Computed values

Formula; Method; Conventional cell volume [Å³]; Number of atoms in the cell; Volume per atom [Å³]
fcc yttrium(II) hydride; r2SCAN; 140.8; 12; 11.73